MgZrAu2Ga2 (P-6m2) was studied in DFT-r2SCAN, where its cell volume V equals 108.9 Å³ and its number of formula units Z equals 1.
monoclinic Ni3PtGe2Si2 (#6) was studied in optB88-vdW, where its cell volume V equals 112.8 Å³, its number of formula units Z equals 1 and its volume per atom equals 14.10 Å³.
Within DFT-PBEsol, orthorhombic Zn3SSeTe (#44) is found to have a cell volume V (12 atoms) of 276.4 Å³.
orthorhombic Cu2BiScSe4 (#38) was studied in DFT-PBEsol, where its cell volume V (16 atoms) equals 388.4 Å³.
Within r2SCAN+rVV10, tetragonal Al2GeI2 (#119) is found to have a cell volume V (10 atoms) of 315.8 Å³.
rhombohedral COS (carbon oxysulfide) (#160) was studied in HSE06+D3, where its cell volume V (hexagonal axes) equals 205.8 Å³ and its number of formula units Z equals 3.
Within PET-OMAD-S (machine-learned potential), rhombohedral CdSn3S4 (#166) is found to have a cell volume V (hexagonal axes) of 1086 Å³ and a number of atoms in the cell of 48.
Within DFT-HSE06, tetragonal La2RhIn4Ge2 (#139) is found to have a cell volume V of 435.1 Å³, a number of atoms in the cell of 18 and a volume per atom of 24.17 Å³.
tetragonal RuSe2 (ruthenium diselenide) (#136) was studied in DFT-PBEsol, where its cell volume V (Z = 2) equals 118.9 Å³.
monoclinic W3RuCN (#5) was studied in PET-OMat-S (machine-learned potential), where its cell volume V (Z = 2) equals 149.3 Å³ and its volume per atom equals 12.44 Å³.
Within WC, tetragonal Ti2MoGa (#123) is found to have a cell volume V (4 atoms) of 62.10 Å³.
Within DFT-r2SCAN, orthorhombic Rb2ZnH4 (#62) is found to have a cell volume V of 515.2 Å³ and a number of atoms in the cell of 28.